Formula & Space group & Functional & Volume of the unit cell (Z = 2) [Å³] \\
\hline
Na2CeMnO4 & I-4m2 & r2SCAN+U & 204.8 \\